DFT results

Q: What does PBEsol+DMFT give for the (10-10) surface of TiFeP (P-62m) (5.1 Å film)?
A: The γ_el is 19.131 mJ/(mol K²).

Task: estimate the r²SCAN result for BaLaZn₄ (P6/mmm).
Answer: energy above hull (E_hull) 3 meV atom⁻¹, cohesive energy per atom 2.29 eV/atom, density of states at the Fermi level 0.96 per eV per atom, bare electronic specific heat coefficient γ 13.56 mJ/(mol K²) and crystal density 5.86 g/cm³

Task: estimate the PBEsol+DMFT result for Ca₂RuAuO₆ (R3).
Answer: γ_el 47.71 mJ/(mol K²)

Q: What does r2SCAN+rVV10 give for LaYScTe₃ (P2₁/m)?
A: The energy above hull (E_hull) is 97 meV atom⁻¹, the cohesive energy per atom is 4.88 eV/atom, the density of states at the Fermi level is 0.44 per eV per atom, the bare electronic specific heat coefficient γ is 6.24 mJ/(mol K²), the crystal density is 5.94 g/cm³ and the formation enthalpy with spin-orbit coupling is -1.490 eV/atom.

Task: estimate the r²SCAN result for Sc₃CoC₄ (Immm).
Answer: phonon contribution to the entropy (T = 50 K) 2.4 J/(mol K), phonon contribution to the entropy (T = 100 K) 18.4 J/(mol K), phonon contribution to the entropy (T = 200 K) 70.4 J/(mol K), phonon contribution to the entropy (T = 298 K) 120.8 J/(mol K), phonon contribution to the entropy (T = 600 K) 236.0 J/(mol K) and phonon contribution to the entropy (T = 1000 K) 331.2 J/(mol K)

Task: estimate the r²SCAN result for Ba3DyRu2O9 (P63/mmc).
Answer: heat capacity at 50 K and constant volume 76 J/(mol K), heat capacity at 100 K and constant volume 160 J/(mol K), heat capacity at 200 K and constant volume 260 J/(mol K), heat capacity at 298 K and constant volume 308 J/(mol K), heat capacity at 600 K and constant volume 354 J/(mol K) and heat capacity at 1000 K and constant volume 366 J/(mol K)

Task: estimate the r²SCAN result for glassy W₀.₆₃B₀.₃₇ (remark: a learned potential made the glass).
Answer: S_vib at room temperature 3.15 k_B per atom and zero point energy E_ZP 55.3 meV atom⁻¹

Q: What does r²SCAN give for ZrIrPdZn (F4̄3m)?
A: The energy above hull (E_hull) is 81 meV atom⁻¹, the cohesive energy per atom is 5.30 eV/atom, the density of states at the Fermi level is 0.53 per eV per atom, the bare electronic specific heat coefficient γ is 5.00 mJ/(mol K²), the crystal density is 11.81 g/cm³ and the formation enthalpy with spin-orbit coupling is -0.691 eV/atom.

Task: estimate the r²SCAN result for PdZn₂Al₆ (Immm).
Answer: energy above hull (E_hull) 0.0 meV atom⁻¹, cohesive energy per atom 3.41 eV/atom, density of states at the Fermi level 0.26 per eV per atom, bare electronic specific heat coefficient γ 5.40 mJ/(mol K²) and crystal density 4.30 g/cm³

Task: estimate the r2SCAN+rVV10 result for MnTaS₄ (P2/m).
Answer: energy above hull (E_hull) 31 meV atom⁻¹, cohesive energy per atom 5.00 eV/atom, density of states at the Fermi level 0.29 per eV per atom, bare electronic specific heat coefficient γ 4.14 mJ/(mol K²), crystal density 5.04 g/cm³ and formation enthalpy with spin-orbit coupling -0.979 eV/atom

Task: estimate the r²SCAN result for NbIr₆Al₅ (Immm).
Answer: energy above hull (E_hull) 93 meV atom⁻¹, cohesive energy per atom 6.50 eV/atom, density of states at the Fermi level 0.24 per eV per atom, bare electronic specific heat coefficient γ 6.7 mJ/(mol K²), crystal density 13.59 g/cm³ and formation enthalpy with spin-orbit coupling -0.878 eV/atom

Q: What does PET-MAD, harmonic, at constant volume, on a structure that the potential relaxed and DFT didn't give for Nb₂Cu₂B (C2/m)?
A: The harmonic phonon heat capacity at 298 K calculated with a machine-learned potential is 108.5 J/(mol K).